{"formula": "rhombohedral LaEuHf₃N₅", "sg": "R3m", "xc": "PBEsol, quasi-harmonic to first order", "PBEsol coefficient of linear thermal expansion (CLTE) at 300 K, averaged over the three axes [10⁻⁶/K]": 7.4, "linear thermal expansivity α averaged from 300 K to 1000 K using the PBEsol functional [10⁻⁶/K]": 8.5, "thermodynamic Gruneisen parameter γth from PBEsol at T = 300 K": 1.72, "PBEsol temperature derivative of pressure at constant volume at 300 K [MPa/K]": 4.48}
{"formula": "tetragonal PdAg₅CdIn", "sg": "P4/mmm", "xc": "PBEsol, quasi-harmonic to first order", "PBEsol coefficient of linear thermal expansion (CLTE) at 300 K, averaged over the three axes [10⁻⁶/K]": 18.1, "thermodynamic Gruneisen parameter γth from PBEsol at T = 300 K": 2.63, "PBEsol temperature derivative of pressure at constant volume at 300 K [MPa/K]": 6.25}
{"formula": "orthorhombic Mo₄Ni₃Al₅B₄", "sg": "Pmmm", "xc": "PBEsol, quasi-harmonic to first order", "PBEsol coefficient of linear thermal expansion (CLTE) at 300 K, averaged over the three axes [10⁻⁶/K]": 8.9, "linear thermal expansivity α averaged from 300 K to 1000 K using the PBEsol functional [10⁻⁶/K]": 10.1, "thermodynamic Gruneisen parameter γth from PBEsol at T = 300 K": 1.85, "PBEsol temperature derivative of pressure at constant volume at 300 K [MPa/K]": 5.48}
{"formula": "orthorhombic ScZr", "sg": "Pmmn", "xc": "PBEsol, quasi-harmonic to first order", "PBEsol coefficient of linear thermal expansion (CLTE) at 300 K, averaged over the three axes [10⁻⁶/K]": 6.7, "linear thermal expansivity α averaged from 300 K to 1000 K using the PBEsol functional [10⁻⁶/K]": 7.1, "thermodynamic Gruneisen parameter γth from PBEsol at T = 300 K": 0.86}
{"formula": "hexagonal LuCo₃B₂", "sg": "P6/mmm", "xc": "PBEsol, quasi-harmonic to first order", "PBEsol coefficient of linear thermal expansion (CLTE) at 300 K, averaged over the three axes [10⁻⁶/K]": 7.5, "linear thermal expansivity α averaged from 300 K to 1000 K using the PBEsol functional [10⁻⁶/K]": 8.9, "thermodynamic Gruneisen parameter γth from PBEsol at T = 300 K": 1.54, "PBEsol temperature derivative of pressure at constant volume at 300 K [MPa/K]": 5.19, "coefficient of linear thermal expansion parallel to the a axis at 300 K calculated with PBEsol [10⁻⁶/K]": 5.9, "αb (300 K, PBEsol) [10⁻⁶/K]": 5.9}